With r²SCAN+rVV10, we obtain for Cs$_{4}$Rb$_{3}$NaH$_{8}$ (R$\bar{3}$m) an electron density of states mass of 0.48 m_e, an effective density of conduction states at 300 K of 8.4e+18 per cm³, a distance to the next conduction band of 0.32 eV, a hole mass of 0.87 m_e, a hole density of states mass of 0.82 m_e and an effective density of valence states at 300 K of 1.9e+19 per cm³.

With r²SCAN+rVV10, we obtain for BaCuSb (I41md) an electron density of states mass of 0.15 m_e, an effective density of conduction states at 300 K of 1.4e+18 per cm³, a distance to the next conduction band of 0.91 eV, a hole mass of 0.46 m_e, a hole density of states mass of 3.0 m_e and an effective density of valence states at 300 K of 1.3e+20 per cm³.